CaTh(PO4)2 (P21) by r2SCAN → magnetic moment 0.00 μB/formula unit
Ba2CaUO6 (Fm-3m) by r2SCAN → total spin moment per formula unit 0.00 μB
AlB2-type chromium diboride by HISS (remark: other calculations of this phase find no net moment) → net moment 2.39 μB per formula unit
zinc aluminum telluride (Zn3Al2Te6) (R3, #146) by HSE06 → total spin moment 0.00 μB per formula unit
cesium sodium chromium fluoride (Cs2NaCrF6) (Fm-3m, #225) by PBE → magnetic moment per formula unit 3.0 μB
AgNi3In intermetallic (P-1, #2) by r2SCAN (remark: another spin order may be lower) → net magnetic moment 1.00 μB per formula unit
rhodium zinc antimonide (RhZnSb) (F-43m, #216) by r2SCAN → net magnetic moment 0.00 μB per formula unit
hafnium titanium nitride (HfTi2N3) (C2/m, #12) by r2SCAN → net magnetic moment per formula unit 0.00 μB
SnGe2Si2 (C2/m, #12) by r2SCAN+rVV10 → magnetic moment 0.00 μB per formula unit
chromium tantalum niobium carbide (Cr2TaNbC4) (R-3m, #166) by r2SCAN (remark: another spin order may be lower) → net magnetic moment 4.58 μB/formula unit
VReS3Se (P3m1, #156) by LDA → magnetic moment 0.00 μB per formula unit
KLiAgSbSe2S2 (C2, #5) by r2SCAN+rVV10 → net magnetic moment 0.00 μB per formula unit
MoFeCo3 (P1) by r2SCAN (remark: another spin order may be lower) → total magnetic moment per formula unit 7.29 μB
iron manganese oxide (FeMnO3) (P2_1/m, #11) by HSE06 (remark: another spin order may be lower) → total spin moment 7.0 μB/formula unit
diiron silicide (P-3m1, #164) by r2SCAN → magnetic moment 0.00 μB/formula unit
NaTlSe (P4/nmm) by r2SCAN → magnetic moment per formula unit 0.00 μB